Calculated properties

[r2SCAN+SOC] InGeO3 (P-31m, trigonal), electrons: (PF/τ)_max (300 K) = 2.1 ×10¹⁰ W/(m K² s), (PF/τ)_max (600 K) = 5.9 ×10¹⁰ W/(m K² s), (PF/τ)_max (900 K) = 11 ×10¹⁰ W/(m K² s)
[r2SCAN meta-GGA] MnFe2 (I41/amd): optical dielectric constant (real part, 633 nm) = -6.9, imaginary part of the dielectric constant at a wavelength of 633 nm = 25
[r2SCAN+rVV10] C10H12N2O10S2Zn (P21/c, monoclinic): E_hull = 178 meV per atom, atomization energy per atom = 4.73 eV/atom, theoretical density = 2.08 g/cm3
[r2SCAN with HSE06 band edges] Ba2AgSi3 (Fddd, orthorhombic), As_Si center, site 16f at 0.12 0.47 0.12: ε(+/0) − Ev = 0.16 eV, donor ionization energy (+/0) = 0.01 eV